DFT results

InAsO4 (Pnma) was studied in DFT (r2SCAN), where its vibrational entropy (50 K) equals 9.6 J/(mol K), its vibrational entropy (100 K) equals 32.4 J/(mol K), its vibrational entropy (200 K) equals 79.2 J/(mol K), its vibrational entropy (298 K) equals 118.8 J/(mol K), its vibrational entropy (600 K) equals 205.2 J/(mol K) and its vibrational entropy (1000 K) equals 277.2 J/(mol K).

Within PBEsol+DMFT, CaRu2S5O (Cm) (+1% uniaxial strain along [100]) is found to have an electronic heat capacity coefficient γ of 10.656 mJ/(mol K²).

Within PBEsol+DMFT, Co2Ni2InSb (P-6m2) (remark: not the ground state) is found to have an electronic heat capacity coefficient γ of 33.576 mJ/(mol K²).

Sc2RhGa (P4/mmm) was studied in DFT (r2SCAN), where its energy above hull equals 24 meV/atom, its cohesive energy equals 4.94 eV/atom, its states at Fermi level equals 0.53 per eV per atom, its unenhanced Sommerfeld coefficient equals 5.00 mJ/(mol K²) and its density equals 6.17 g/cm³.

Ba24Zr3RuO31S (P4mm) was studied in r2SCAN, quasi-harmonic to first order, at constant pressure, with the electrons' part, if any, where its heat capacity at constant pressure at 300 K by r2SCAN equals 1368 J/(mol K).

SrPrCoO4 (I4mm) was studied in r2SCAN, quasi-harmonic to first order, at constant pressure, with the electrons' part, if any, where its heat capacity at constant pressure at 300 K by r2SCAN equals 144.2 J/(mol K).

o-MoRuP was studied in DFT (r2SCAN), where its isochoric heat capacity (50 K) equals 10.2 J/(mol K), its isochoric heat capacity (100 K) equals 33.9 J/(mol K), its isochoric heat capacity (200 K) equals 57.9 J/(mol K), its isochoric heat capacity (298 K) equals 66.0 J/(mol K), its isochoric heat capacity (600 K) equals 72.6 J/(mol K) and its isochoric heat capacity (1000 K) equals 74.1 J/(mol K).

Within DFT (r2SCAN), Zr6FeGa2 (P-62m) is found to have an isochoric heat capacity (50 K) of 74.7 J/(mol K), an isochoric heat capacity (100 K) of 158.4 J/(mol K), an isochoric heat capacity (200 K) of 204.3 J/(mol K), an isochoric heat capacity (298 K) of 215.1 J/(mol K), an isochoric heat capacity (600 K) of 222.3 J/(mol K) and an isochoric heat capacity (1000 K) of 223.2 J/(mol K).

TaNb3Fe12 (Im-3m) was studied in PBEsol+DMFT, where its electronic heat capacity coefficient γ equals 143.20 mJ/(mol K²).

Cs2GeS4 (C2/m) was studied in r2SCAN+rVV10, where its isochoric heat capacity (50 K) equals 73.5 J/(mol K), its isochoric heat capacity (100 K) equals 113.4 J/(mol K), its isochoric heat capacity (200 K) equals 147.7 J/(mol K), its isochoric heat capacity (298 K) equals 160.3 J/(mol K), its isochoric heat capacity (600 K) equals 170.8 J/(mol K) and its isochoric heat capacity (1000 K) equals 172.9 J/(mol K).

Hf0.6Zr0.28Ti0.12Ox glass was studied in r2SCAN+rVV10 (remark: a learned potential made the glass), where its vibrational entropy at 300 K equals 2.33 k_B per atom and its zero-point energy equals 68.8 meV/atom.

LuInN2 (I41/amd) was studied in DFT (r2SCAN), where its entropy at 298.15 K equals 96.84 J/(mol K).